formula, space group, system, theory, linear specific heat coefficient γ [mJ/(mol K²)], lab value
(001) Hf2Cr2C3 surface, "C2/m, No. 12", 4.8 Å thick film, PBEsol+DMFT, 24.507, -
SnTiS4, "P21/c, No. 14", -, PBEsol+DMFT, 2.670, -
LaRhSn3, I4mm, -, PBEsol+DMFT, 4.120, -
CoRuCu16, C2/m, -, PBEsol+DMFT, 100.15, -
NiPd4Ru4, "I4/mmm, No. 139", -, PBEsol+DMFT, 39.105, -
Al5Ni4Co, "P3m1, No. 156", -3.6% equibiaxial strain in (0001), PBEsol+DMFT, 20.70, -
(110) RuBa2LiO6 surface, "Fm-3m, No. 225", 11.3 Å thick film, PBEsol+DMFT, 26.93, -
CuRuCaSi2, "I-4m2, No. 119", -1.5% equibiaxial strain in (001), PBEsol+DMFT, 6.580, -
NbTaSi3C5, "P3m1, No. 156", pressure: 1.5 GPa, PBEsol+DMFT, 10.41, -
fluorite-type CoSi2, Fm-3m, -, PBEsol+DMFT, 2.607, Sommerfeld coefficient = 3.69 mJ/(mol K²) (low-temperature specific heat)
Pb2Mo, "I4/mcm, No. 140", -, PBEsol+DMFT, 5.868, -
Sn7Fe5, "I4mm, No. 107", -, PBEsol+DMFT, 145.8, -
TaCrMo2N4, "P-3m1, No. 164", lattice fixed to that of Mo2CrRuN4, PBEsol+DMFT, 16.472, -
Co, P4132, -3.6% biaxial strain in the (001) plane, PBEsol+DMFT, 15.23, unstrained Co (P63/mmc): Sommerfeld coefficient = 4.73 mJ/(mol K²) (low-temperature specific heat)
TaWTiC3, "P3m1, No. 156", -, PBEsol+DMFT, 5.118, -
PdTiSi, "Pnma, No. 62", -, PBEsol+DMFT, 0.990, -